Computed values

compound & symmetry & system & functional & remark & result \\
\hline
B2 GaRu & - & - & DFT-r2SCAN & - & C$_{abs}$/V of a small sphere in water (400–700 nm) 21 μm²/μm³; C$_{abs}$/V of a small sphere in water (700–1350 nm) 7.2 μm²/μm³ \\
tetragonal Pt$_2$Rh$_5$W & I4/mmm & - & DFT-r2SCAN & - & ω$_p$ 5.34 eV; √⟨v_F²⟩ 5.16 ×10⁵ m/s; ρ·λ 9.43 ×10⁻¹⁶ Ω m²; plasma frequency along the direction where it is lowest 4.16 eV; ħω_p (max) 5.84 eV; best-axis ρλ 8.06 ×10⁻¹⁶ Ω m² \\
tetragonal Co$_2$TiZn & P4/mmm & - & DFT-r2SCAN & - & position of the reflectivity dip 500 nm; dip reflectance 51 % \\
orthorhombic C$_2$Ta$_2$Zr & Immm & - & DFT-r2SCAN & - & C$_{abs}$/V of a small sphere in water (400–700 nm) 13 μm²/μm³; C$_{abs}$/V of a small sphere in water (700–1350 nm) 6.8 μm²/μm³ \\
orthorhombic Cu$_2$S$_4$SrTi & I222 & - & DFT-r2SCAN & - & V$_{zz}$(Sr) 2.69 ×10²¹ V/m²; EFG asymmetry parameter η at the Sr site 0.55; magnitude of the Sr quadrupole coupling constant 19.8 MHz; position of the highest-frequency peak in the strontium NQR spectrum 3.22 MHz; V$_{zz}$(Cu) -7.96 ×10²¹ V/m²; EFG asymmetry parameter η at the Cu site 0.06 \\
orthorhombic B$_3$FeTa & Cmcm & - & DFT-r2SCAN & - & partial DOS of Ta 5d states at E$_F$ per eV and Ta atom 0.37; partial DOS of Fe 3d states at E$_F$ per eV and Fe atom 0.83; partial DOS of B 2p states at E$_F$ per eV and B atom 0.062 \\
Ca7SnN6 & Ibam & - & DFT-r2SCAN & - & m$_e$* 0.32 m0 \\
tetragonal BaFeSi$_3$ & I4mm & - & DFT-r2SCAN & - & minimum iron–silicon bond distance d$_{min}$ 2.41 Å; d$_{NN}$(Si–Si) 2.60 Å; minimum barium–silicon bond distance d$_{min}$ 3.26 Å \\
monoclinic CrLi$_2$MnO$_4$ & C2/c & - & r²SCAN+U & - & electron effective mass along b 2.4 m0; conduction-band effective mass along a 2.9 m0; effective electron mass along c* 9.7 m0 \\
tetragonal Mg$_4$Pt$_3$Rh & P4/mmm & - & DFT-r2SCAN & elastically unstable & C11 115 GPa; C12 167 GPa; C13 111 GPa; C33 201 GPa; C44 84.8 GPa; C66 88.7 GPa \\
triclinic NbO$_3$Rb & P$\bar{1}$ & at 300 K & DFT-r2SCAN & - & frequency below which phonons contribute 50% of κ$_L$ in 100 nm grains 92 cm-1; frequency below which phonons contribute 90% of κ$_L$ in 100 nm grains 581 cm-1 \\
Nb6FeAl & Pm-3 & - & DFT-r2SCAN & - & bandwidth of the spin-wave dispersion 70 meV \\
trigonal BaGeIrO$_6$ & P312 & - & DFT-r2SCAN & - & atomic volume 15 Å3/atom \\
crystalline NbRu on top of amorphous zirconia, interfacial oxygen 7 nm⁻² & - & - & DFT-r2SCAN & a learned potential made the glass & Φ$_m$,vac (separated metal slab) 4.880 eV; W$_{sep}$ (unrelaxed) 3.014 J/m² \\
rhombohedral Al$_2$Li$_3$Pd$_3$ & R3m & - & DFT-r2SCAN & - & unscreened intraband plasma energy 6.32 eV; lowest bare plasma energy over all polarisations 5.72 eV; ħω of the lowest plasmon 11.78 eV; Q$_{LSP}$ (−ε′/ε″) at 633 nm 2.0; solar absorptance at zero transmittance 23 %; visible light transmission (VLT) through a 10 nm film 43 % \\
triclinic C$_8$H$_{12}$ClCu & P$\bar{1}$ & - & r²SCAN+rVV10 & - & computed minimum direct band gap 3.88 eV \\